DFT results

1. Ta2CrB6 [P6/mmm]: r2SCAN + spin-orbit coupling spin magnetization 0.37 T
2. tetragonal B2Co5Nb3 [P4/mbm]: r2SCAN + spin-orbit coupling spin magnetization 0.60 T